Simulation summary

Task: estimate the PET-MAD-S 1.6 (machine-learned potential) result for AgLiH2 (No. 141) (remark: doubtful: it relaxed to a cell whose proportions differ from the given one's by over 8%).
Answer: unit cell volume 151.9 Å³ and number of atoms in the cell 16